- MnPt7N16 (manganese platinum nitride) (R-3, rhombohedral): r²SCAN total magnetic moment 0.00 μB/formula unit
- CaIrMnSi2 (calcium iridium manganese silicide) (I-4m2, tetragonal): GGA-PBEsol total magnetic moment 2.42 μB/formula unit